DFT results

At the HSE06 level, monoclinic Sr3Ge2As4 (C2/c) shows a calculated electronic band gap of 1.4 eV.